tetragonal BiOS in P4/nmm, no. 129
functional: r2SCAN+rVV10
unit cell volume: 112.7 Å³
number of atoms in the cell: 6

trigonal strontium cadmium arsenide SrCd2As2 in P-3m1, no. 164
functional: r2SCAN+rVV10
unit cell volume (Z = 1): 127.2 Å³

monoclinic sodium titanium manganese oxide Na2TiMn3O8 in Cc, no. 9
functional: PBE+U
unit-cell volume: 651.3 Å³
number of formula units Z: 4

monoclinic Li2Ni2S3O12 in C2/c, no. 15
functional: r2SCAN+U
unit cell volume (76 atoms): 855.8 Å³